| Formula | Space group | Method | Remark | Magnetic moment [μB per formula unit] |
|---|---|---|---|---|
| Co₅PtFeMn | Pmmm, orthorhombic | PBEsol | another spin order may be lower | 12.44 |
| wurtz-stannite CdAg₂SiS₄ | - | r2SCAN+rVV10 | - | 0.00 |
| CdBa₂ | I4/mmm, tetragonal | PBE | - | 0.00 |
| Ni-diopside (NiCaSi₂O₆) | - | r2SCAN+U | - | 0.00 |
| NiCo₅Fe₆ | P-3m1, trigonal | LDA | another spin order may be lower | 25.34 |
| MgBaTe₂ | R-3m, rhombohedral | r2SCAN+rVV10 | - | 0.00 |
| IrHfAg₂O₅ | Pmn2₁, orthorhombic | r²SCAN | - | 0.00 |
| Sc2HfN3 | P-3m1 | r²SCAN | - | 0.00 |
| CaHf(PO4)2 | Pnma | HSE06 | - | 0.00 |
| TaAgSb₂Te₆ | Cm, monoclinic | r2SCAN+rVV10 | - | 0.00 |
| Ca2ThI6 | P-3m1 | r2SCAN+rVV10 | - | 0.00 |
| Hf₄Zn₄Cd₂Ba₇O₂₁ | Cm, monoclinic | r²SCAN | - | 0.00 |
| Fe2Mo | P63/mmc | PBEsol+SOC | doubtful | 1.16 |
| InPd₂Ca₂ | C2/c, monoclinic | r²SCAN | - | 0.00 |
| Al₄PtDy₂Si₂ | I4/mmm, tetragonal | r²SCAN | 4f moments left out | 0.00 |
| Sn₃Zn₄Ag₄O₁₂ | R3m, rhombohedral | HSE06 | - | 0.00 |